Calculated properties

| Crystal | Symmetry | Method | Result |
|---|---|---|---|
| cubic SnRhCoSc | F-43m, No. 216 | r²SCAN + SOC | orbital moments (spins along c, Co) 0.050 μB; orbital moments (spins along a, Co) 0.052 μB; orbital moments (spins along a, Rh) 0.004 μB |
| cubic SnFe4V | F-43m, No. 216 | r²SCAN + SOC | orbital moments (spins along a, V) -0.029 μB; orbital moments (spins along a, Fe) 0.043 μB; orbital moments (spins along a, Sn) -0.003 μB |
| CrSnMoO6 | P42nm | r²SCAN + SOC | orbital moments (spins along c, Cr) -0.029 μB; orbital moments (spins along c, Mo) -0.047 μB; orbital moments (spins along a, Cr) -0.029 μB; orbital moments (spins along a, Mo) -0.037 μB |
| cubic CrAsTe | P2_13, No. 198 | r²SCAN + SOC | orbital moments (spins along a, Cr) -0.012 μB |
| NiPd2Cu3 | P4/mmm | r²SCAN + SOC | orbital moments (spins along c, Ni) 0.065 μB; orbital moments (spins along a, Ni) 0.060 μB |
| Hf4Fe2In5 | P2/m | r²SCAN + SOC | orbital moments (spins along [1 0 −0.40], Fe) 0.054 μB |
| tetragonal InNi4 | I4/m, No. 87 | r²SCAN + SOC | orbital moments (spins along c, Ni) 0.032 μB; orbital moments (spins along a, Ni) 0.032 μB |
| tetragonal MnCuS2 | P-4m2, No. 115 | r²SCAN + SOC | orbital moments (spins along c, Cu) 0.025 μB; orbital moments (spins along a, Cu) 0.025 μB |
| Cs2RuBr6 | Fm-3m | r²SCAN + SOC | orbital moments (spins along [1 0.14 −1], Ru) 0.155 μB; orbital moments (spins along [1 0.14 −1], Br) 0.008 μB; orbital moments (spins along [−0.07 1 0.07], Ru) 0.179 μB; orbital moments (spins along [−0.07 1 0.07], Br) 0.007 μB |
| orthorhombic Ni2Fe | Immm, No. 71 | r²SCAN + SOC | orbital moments (spins along c, Ni) 0.048 μB; orbital moments (spins along a, Ni) 0.036 μB |
| monoclinic Pd6Ni2Ti | C2/m, No. 12 | r²SCAN + SOC | orbital moments (spins along b, Ti) -0.002 μB; orbital moments (spins along b, Ni) 0.064 μB |
| hexagonal AlFe3Ta2 | P6_3/mmc, No. 194 | r²SCAN + SOC | orbital moments (spins along c, Fe) 0.053 μB; orbital moments (spins along a, Fe) 0.068 μB |
| orthorhombic Cu2PtFe | Pmm2, No. 25 | r²SCAN + SOC | orbital moments (spins along a, Pt) 0.068 μB |
| tetragonal Rh2CoFe | P4/mmm, No. 123 | r²SCAN + SOC | orbital moments (spins along c, Co) 0.070 μB; orbital moments (spins along a, Co) 0.075 μB |
| tetragonal RhFe2Ti3 | P4/mmm, No. 123 | r²SCAN + SOC | orbital moments (spins along c, Rh) 0.005 μB |
| tetragonal Co2TaMg | P4/mmm, No. 123 | r²SCAN + SOC | orbital moments (spins along c, Mg) 0.001 μB; orbital moments (spins along c, Co) 0.054 μB; orbital moments (spins along a, Mg) -0.003 μB; orbital moments (spins along a, Co) 0.057 μB |
| tetragonal CuPdNi2 | P4/mmm, No. 123 | r²SCAN + SOC | orbital moments (spins along c, Ni) 0.053 μB; orbital moments (spins along c, Cu) 0.001 μB; orbital moments (spins along a, Ni) 0.061 μB; orbital moments (spins along a, Cu) 0.002 μB |
| tetragonal Ga2CuCo | P4/mmm, No. 123 | r²SCAN + SOC | orbital moments (spins along c, Co) 0.032 μB; orbital moments (spins along a, Co) 0.033 μB |
| tetragonal In5MnY | P4/mmm, No. 123 | r²SCAN + SOC | orbital moments (spins along c, Y) -0.003 μB |
| tetragonal PdCrV | P4/nmm, No. 129 | r²SCAN + SOC | orbital moments (spins along c, V) -0.006 μB; orbital moments (spins along c, Pd) 0.017 μB; orbital moments (spins along a, V) -0.006 μB; orbital moments (spins along a, Pd) 0.014 μB |
| cubic InCo4Hf | F-43m, No. 216 | r²SCAN + SOC | orbital moments (spins along a, Hf) -0.024 μB; orbital moments (spins along a, Co) 0.094 μB; orbital moments (spins along a, In) -0.002 μB |
| cubic AlCrV6 | Pm-3, No. 200 | r²SCAN + SOC | orbital moments (spins along a, V) -0.003 μB; orbital moments (spins along a, Cr) -0.018 μB |
| orthorhombic Ni2CoLa2 | Immm, No. 71 | r²SCAN + SOC | orbital moments (spins along a, La) -0.004 μB; orbital moments (spins along a, Co) 0.081 μB; orbital moments (spins along a, Ni) 0.029 μB; orbital moments (spins along c, La) -0.003 μB; orbital moments (spins along c, Co) 0.075 μB; orbital moments (spins along c, Ni) 0.034 μB |
| rhombohedral VNa3K3Cl8 | R-3m, No. 166 | r²SCAN + SOC | orbital moments (spins along c, V) -0.025 μB; orbital moments (spins along a, V) -0.024 μB |